First-principles data

diamond cubic silicon
functional: GGA-PBE
cell volume V (8 atoms): 164.2 Å³

GaNiFe (#156)
functional: r²SCAN
cell volume V (6 atoms): 71.34 Å³

Rh2Mn2MgP4 (#11)
functional: r²SCAN
unit cell volume: 531.0 Å³
number of atoms in the cell: 36

SrCu3Si2 (C2/m)
functional: r²SCAN
cell volume: 400.3 Å³
number of formula units Z: 4